DFT results

Rb4AmF10 (space group C2/m)
functional: DFT (r2SCAN)
convex hull distance ΔE_hull: 20 meV atom⁻¹
energy of cohesion: 3.82 eV/atom
density: 4.36 g/cm³
heat of formation with spin-orbit effects included: -2.923 eV/atom

AgRbSO₄ (space group P31c)
functional: DFT (r2SCAN)
convex hull distance ΔE_hull: 16 meV atom⁻¹
energy of cohesion: 4.06 eV/atom
density: 3.98 g/cm³

TaAuRb₂Te₄ (space group Fddd)
functional: r²SCAN+rVV10
convex hull distance ΔE_hull: 4 meV atom⁻¹
energy of cohesion: 3.69 eV/atom
density: 5.92 g/cm³
heat of formation with spin-orbit effects included: -0.714 eV/atom

C8H7BrO2Ru (space group P-1)
functional: r²SCAN+rVV10
convex hull distance ΔE_hull: 176 meV atom⁻¹
energy of cohesion: 5.09 eV/atom
density: 2.38 g/cm³

Ta₃WP₆O₂₄ (space group R3)
functional: r²SCAN+U
convex hull distance ΔE_hull: 0.0 meV atom⁻¹
density: 4.43 g/cm³

C₃H₅Cl₃MnN₂ (space group C2/c)
functional: r²SCAN+rVV10
convex hull distance ΔE_hull: 192 meV atom⁻¹
energy of cohesion: 4.22 eV/atom
density: 2.10 g/cm³

Sr₆N₃HCl₂ (space group P3̄m1)
functional: DFT (r2SCAN)
convex hull distance ΔE_hull: 1 meV atom⁻¹
energy of cohesion: 3.88 eV/atom
density: 4.03 g/cm³

C₂₆H₂₀N₂O₄S₄ (space group P1̄)
functional: r²SCAN+rVV10
convex hull distance ΔE_hull: 207 meV atom⁻¹
energy of cohesion: 5.13 eV/atom
density: 1.58 g/cm³